DFT results

CoCl2·H2O [Pna21]; r²SCAN+U+rVV10; largest sphere-integrated spin magnetisation: 2.55 μ_B; splitting between spin-up and spin-down bands averaged over the top 1 eV of filled states: 0.007 eV; average spin splitting in the lowest 1 eV of unoccupied states: 0.00 eV; stabilization energy of the best altermagnetic state over the best competing magnetic state: 0.1 meV per magnetic atom
C3H7FeN2O2S [P-1]; r²SCAN+rVV10; largest sphere-integrated spin magnetisation: 0.87 μ_B
Ce1 Mn1 Si1 [P4/nmm]; r2SCAN meta-GGA; largest sphere-integrated spin magnetisation: 3.60 μ_B
Cl6 Cu1 Mo1 Rb1 [C2]; r²SCAN+U+rVV10; largest sphere-integrated spin magnetisation: 2.09 μ_B
Ga1 Mn2 V2 [Pm]; r2SCAN meta-GGA; largest sphere-integrated spin magnetisation: 3.20 μ_B
Ca1 La1 Mn1 O6 Ti1 [Pc]; r²SCAN+U; largest sphere-integrated spin magnetisation: 3.28 μ_B; stabilization energy of the best altermagnetic state over the best competing magnetic state: -1.5 meV per magnetic atom
Mg3 Sc4 [I4/mmm]; r2SCAN meta-GGA; largest sphere-integrated spin magnetisation: 0.39 μ_B
In1 Mn2 Zr3 [P4/mmm]; r2SCAN meta-GGA; largest sphere-integrated spin magnetisation: 3.77 μ_B
Na2 Np1 S4 Tl1 [P2/m]; r2SCAN meta-GGA; largest sphere-integrated spin magnetisation: 2.67 μ_B
CdMn3Cl8 [R-3m]; r²SCAN+U+rVV10; largest sphere-integrated spin magnetisation: 4.51 μ_B
Fe1 K1 O4 Pd1 [P2/m]; r²SCAN+U; largest sphere-integrated spin magnetisation: 4.02 μ_B
Fe2 Rb3 Se4 [Pnma]; r²SCAN+rVV10; largest sphere-integrated spin magnetisation: 3.47 μ_B; stabilization energy of the best altermagnetic state over the best competing magnetic state: -5.7 meV per magnetic atom